Compound  Space group  Case  Theory  Remark  Result
Cu2MoO4  Fddd  holes  r2SCAN with spin–orbit coupling  -  S (900 K, doping 1e+18 cm⁻³) 697 uV/K; S (900 K, doping 1e+19 cm⁻³) 500 uV/K; S (900 K, doping 1e+20 cm⁻³) 304 uV/K; S (900 K, doping 1e+21 cm⁻³) 124 uV/K
Ca3Ge2P4  P21/c  holes  HSE06 with spin–orbit coupling  -  S (900 K, doping 1e+18 cm⁻³) 585 uV/K; S (900 K, doping 1e+19 cm⁻³) 389 uV/K; S (900 K, doping 1e+20 cm⁻³) 203 uV/K; S (900 K, doping 1e+21 cm⁻³) 89 uV/K
niobium(V) oxybromide (NbOBr3)  P-42_1m  holes  r2SCAN with spin–orbit coupling  -  S (900 K, doping 1e+18 cm⁻³) 779 uV/K; S (900 K, doping 1e+19 cm⁻³) 581 uV/K; S (900 K, doping 1e+20 cm⁻³) 382 uV/K; S (900 K, doping 1e+21 cm⁻³) 188 uV/K
HgCdO2  R-3m  electron transport  r2SCAN with spin–orbit coupling  The undoped crystal's own electrons and holes change the coefficient by 10 μV/K or more up to 10¹⁸ per cm³ at 900 K, and the second set's often at heavier doping and lower temperature too. Those values hang on the gap, and on giving electrons and holes the same relaxation time. r2SCAN usually makes a gap too narrow. HSE06 gives these bands a gap of 1.96 eV  S (900 K, doping 1e+18 cm⁻³) -426 uV/K; S (900 K, doping 1e+19 cm⁻³) -312 uV/K; S (900 K, doping 1e+20 cm⁻³) -137 uV/K
Ba2Sr2Bi2S  I4/mmm  holes  HSE06 with spin–orbit coupling  -  S (900 K, doping 1e+18 cm⁻³) 166 uV/K; S (900 K, doping 1e+19 cm⁻³) 362 uV/K; S (900 K, doping 1e+20 cm⁻³) 188 uV/K; S (900 K, doping 1e+21 cm⁻³) 52 uV/K
Ba4AgSb3O12  Im-3m  holes  HSE06 with spin–orbit coupling  -  S (900 K, doping 1e+18 cm⁻³) 721 uV/K; S (900 K, doping 1e+19 cm⁻³) 536 uV/K; S (900 K, doping 1e+20 cm⁻³) 340 uV/K; S (900 K, doping 1e+21 cm⁻³) 157 uV/K
scheelite-type scandium vanadate  I4_1/a  holes  r2SCAN with spin–orbit coupling  -  S (900 K, doping 1e+18 cm⁻³) 848 uV/K; S (900 K, doping 1e+19 cm⁻³) 650 uV/K; S (900 K, doping 1e+20 cm⁻³) 452 uV/K; S (900 K, doping 1e+21 cm⁻³) 255 uV/K
AlAsS3  C2/m  electrons  r2SCAN with spin–orbit coupling  -  S (900 K, doping 1e+18 cm⁻³) -676 uV/K; S (900 K, doping 1e+19 cm⁻³) -480 uV/K; S (900 K, doping 1e+20 cm⁻³) -283 uV/K; S (900 K, doping 1e+21 cm⁻³) -104 uV/K
Cu2CdGeTe2S2  C2  holes  HSE06 with spin–orbit coupling  -  S (900 K, doping 1e+18 cm⁻³) 636 uV/K; S (900 K, doping 1e+19 cm⁻³) 463 uV/K; S (900 K, doping 1e+20 cm⁻³) 280 uV/K; S (900 K, doping 1e+21 cm⁻³) 138 uV/K
PtP2O6F2  P-3  holes  HSE06 with spin–orbit coupling  The holes are so heavy that they may hop rather than move in bands, which the calculation assumes  S (900 K, doping 1e+18 cm⁻³) 885 uV/K; S (900 K, doping 1e+19 cm⁻³) 687 uV/K; S (900 K, doping 1e+20 cm⁻³) 489 uV/K; S (900 K, doping 1e+21 cm⁻³) 288 uV/K
elpasolite cesium lithium yttrium chloride  -  electron transport  r2SCAN with spin–orbit coupling  -  S (900 K, doping 1e+18 cm⁻³) -796 uV/K; S (900 K, doping 1e+19 cm⁻³) -597 uV/K; S (900 K, doping 1e+20 cm⁻³) -399 uV/K; S (900 K, doping 1e+21 cm⁻³) -205 uV/K
Li7Sn2  Cmmm  electrons  r2SCAN with spin–orbit coupling  The undoped crystal's own electrons and holes change the coefficient by 10 μV/K or more up to 10²¹ per cm³ at 300 K, up to 10²¹ at 600 K and up to 10²¹ at 900 K, and the second set's often at heavier doping and lower temperature too. Those values hang on the overlap, and on giving electrons and holes the same relaxation time. r2SCAN can close a real gap. HSE06 gives these bands no gap  S (900 K, doping 1e+18 cm⁻³) -9 uV/K; S (900 K, doping 1e+19 cm⁻³) -9 uV/K; S (900 K, doping 1e+20 cm⁻³) -9 uV/K; S (900 K, doping 1e+21 cm⁻³) -7 uV/K
Sr2TeS  R-3m  holes  HSE06 with spin–orbit coupling  -  S (900 K, doping 1e+18 cm⁻³) 583 uV/K; S (900 K, doping 1e+19 cm⁻³) 386 uV/K; S (900 K, doping 1e+20 cm⁻³) 206 uV/K; S (900 K, doping 1e+21 cm⁻³) 90 uV/K
Cs2PdSb2  Cmcm  holes  r2SCAN with spin–orbit coupling  The undoped crystal's own electrons and holes change the coefficient by 10 μV/K or more up to 10¹⁹ per cm³ at 900 K, and the second set's often at heavier doping and lower temperature too. Those values, of which some even have their sign reversed, hang on the gap, and on giving electrons and holes the same relaxation time. HSE06 gives these bands a gap of 1.23 eV  S (900 K, doping 1e+18 cm⁻³) -219 uV/K; S (900 K, doping 1e+19 cm⁻³) 460 uV/K; S (900 K, doping 1e+20 cm⁻³) 383 uV/K; S (900 K, doping 1e+21 cm⁻³) 192 uV/K
K2CaV2O7  P-1  holes  r2SCAN with spin–orbit coupling  The holes are so heavy that they may hop rather than move in bands, which the calculation assumes  S (900 K, doping 1e+18 cm⁻³) 798 uV/K; S (900 K, doping 1e+19 cm⁻³) 600 uV/K; S (900 K, doping 1e+20 cm⁻³) 402 uV/K; S (900 K, doping 1e+21 cm⁻³) 202 uV/K
Ba2La(CO3)3F  P21/m  electrons  r2SCAN with spin–orbit coupling  The electrons are so heavy that they may hop rather than move in bands, which the calculation assumes  S (900 K, doping 1e+18 cm⁻³) -912 uV/K; S (900 K, doping 1e+19 cm⁻³) -715 uV/K; S (900 K, doping 1e+20 cm⁻³) -517 uV/K; S (900 K, doping 1e+21 cm⁻³) -318 uV/K
BiNbO4  Cmc21  holes  HSE06 with spin–orbit coupling  -  S (900 K, doping 1e+18 cm⁻³) 845 uV/K; S (900 K, doping 1e+19 cm⁻³) 647 uV/K; S (900 K, doping 1e+20 cm⁻³) 449 uV/K; S (900 K, doping 1e+21 cm⁻³) 251 uV/K
CuPN2  I-42d  electron transport  r2SCAN with spin–orbit coupling  -  S (900 K, doping 1e+18 cm⁻³) -538 uV/K; S (900 K, doping 1e+19 cm⁻³) -342 uV/K; S (900 K, doping 1e+20 cm⁻³) -168 uV/K
BeAs2  C2/c  holes  r2SCAN with spin–orbit coupling  The undoped crystal's own electrons and holes change the coefficient by 10 μV/K or more up to 10¹⁸ per cm³ at 600 K and up to 10¹⁹ at 900 K, and the second set's often at heavier doping and lower temperature too. Those values hang on the gap, and on giving electrons and holes the same relaxation time. r2SCAN usually makes a gap too narrow. HSE06 gives these bands a gap of 0.92 eV  S (900 K, doping 1e+18 cm⁻³) 98 uV/K; S (900 K, doping 1e+19 cm⁻³) 339 uV/K; S (900 K, doping 1e+20 cm⁻³) 225 uV/K; S (900 K, doping 1e+21 cm⁻³) 93 uV/K
elpasolite Cs2NaYBr6  Fm-3m  electron transport  HSE06 with spin–orbit coupling  -  S (900 K, doping 1e+18 cm⁻³) -783 uV/K; S (900 K, doping 1e+19 cm⁻³) -585 uV/K; S (900 K, doping 1e+20 cm⁻³) -387 uV/K; S (900 K, doping 1e+21 cm⁻³) -192 uV/K
MgHgSe2  Cm  electron transport  HSE06 with spin–orbit coupling  -  S (900 K, doping 1e+18 cm⁻³) -392 uV/K; S (900 K, doping 1e+19 cm⁻³) -205 uV/K; S (900 K, doping 1e+20 cm⁻³) -72 uV/K
silver(I) phosphate (Ag3PO4)  P-43n  holes  r2SCAN with spin–orbit coupling  The undoped crystal's own electrons and holes change the coefficient by 10 μV/K or more up to 10¹⁸ per cm³ at 600 K and up to 10²⁰ at 900 K, and the second set's often at heavier doping and lower temperature too. Those values, of which some even have their sign reversed, hang on the gap, and on giving electrons and holes the same relaxation time. r2SCAN usually makes a gap too narrow. HSE06 gives these bands a gap of 1.76 eV  S (900 K, doping 1e+18 cm⁻³) -212 uV/K; S (900 K, doping 1e+19 cm⁻³) 69 uV/K; S (900 K, doping 1e+20 cm⁻³) 386 uV/K; S (900 K, doping 1e+21 cm⁻³) 206 uV/K
HgIn4P4S  R3m  electron transport  HSE06 with spin–orbit coupling  -  S (900 K, doping 1e+18 cm⁻³) -344 uV/K; S (900 K, doping 1e+19 cm⁻³) -165 uV/K
CaAg2F8  I422  electron transport  HSE06 with spin–orbit coupling  -  S (900 K, doping 1e+18 cm⁻³) -826 uV/K; S (900 K, doping 1e+19 cm⁻³) -627 uV/K; S (900 K, doping 1e+20 cm⁻³) -429 uV/K; S (900 K, doping 1e+21 cm⁻³) -232 uV/K
tetragonal Rb2KScF6  -  holes  HSE06 with spin–orbit coupling  The holes are so heavy that they may hop rather than move in bands, which the calculation assumes  S (900 K, doping 1e+18 cm⁻³) 947 uV/K; S (900 K, doping 1e+19 cm⁻³) 749 uV/K; S (900 K, doping 1e+20 cm⁻³) 550 uV/K; S (900 K, doping 1e+21 cm⁻³) 352 uV/K
AgIn(SeO4)2  C2/m  electron transport  r2SCAN with spin–orbit coupling  -  S (900 K, doping 1e+18 cm⁻³) -524 uV/K; S (900 K, doping 1e+19 cm⁻³) -328 uV/K; S (900 K, doping 1e+20 cm⁻³) -148 uV/K
C12H18BaN8O10  C2  electron transport  HSE06 with spin–orbit coupling  The electrons are so heavy that they may hop rather than move in bands, which the calculation assumes  S (900 K, doping 1e+18 cm⁻³) -774 uV/K; S (900 K, doping 1e+19 cm⁻³) -576 uV/K; S (900 K, doping 1e+20 cm⁻³) -376 uV/K; S (900 K, doping 1e+21 cm⁻³) -172 uV/K
arsenopyrite-type RhP2  P21/c  electrons  HSE06 with spin–orbit coupling  -  S (900 K, doping 1e+18 cm⁻³) 245 uV/K; S (900 K, doping 1e+19 cm⁻³) -430 uV/K; S (900 K, doping 1e+20 cm⁻³) -391 uV/K; S (900 K, doping 1e+21 cm⁻³) -203 uV/K
CaInAlF6  P312  electron transport  r2SCAN with spin–orbit coupling  -  S (900 K, doping 1e+18 cm⁻³) -726 uV/K; S (900 K, doping 1e+19 cm⁻³) -528 uV/K; S (900 K, doping 1e+20 cm⁻³) -331 uV/K; S (900 K, doping 1e+21 cm⁻³) -145 uV/K
ZnGa2SeS3  P1  electron transport  r2SCAN with spin–orbit coupling  -  S (900 K, doping 1e+18 cm⁻³) -462 uV/K; S (900 K, doping 1e+19 cm⁻³) -270 uV/K; S (900 K, doping 1e+20 cm⁻³) -126 uV/K
TaSbO5  C2/c  holes  r2SCAN with spin–orbit coupling  -  S (900 K, doping 1e+18 cm⁻³) 754 uV/K; S (900 K, doping 1e+19 cm⁻³) 556 uV/K; S (900 K, doping 1e+20 cm⁻³) 360 uV/K; S (900 K, doping 1e+21 cm⁻³) 182 uV/K
Ge7Si9  Pm  holes  HSE06 with spin–orbit coupling  -  S (900 K, doping 1e+18 cm⁻³) 555 uV/K; S (900 K, doping 1e+19 cm⁻³) 412 uV/K; S (900 K, doping 1e+20 cm⁻³) 226 uV/K; S (900 K, doping 1e+21 cm⁻³) 78 uV/K